{"formula": "CoAg4Cu5", "sg": "P3m1", "xc": "r²SCAN", "cell volume V (10 atoms) [Å³]": 139.8}
{"formula": "monoclinic Li4Si2TeSe4S", "sg": "Cm", "xc": "WC", "cell volume V (24 atoms) [Å³]": 560.9, "volume per atom [Å³]": 23.37}
{"formula": "rhombohedral Bi2ZrCa", "sg": "R-3m", "xc": "GGA-PBEsol", "cell volume V (hexagonal axes, Z = 3) [Å³]": 346.4, "volume per atom [Å³]": 28.87}
{"formula": "monoclinic InScLa2O6", "sg": "P2_1/c", "xc": "r²SCAN+D3(BJ)-ATM", "cell volume V [Å³]": 272.3, "number of atoms in the cell": 20}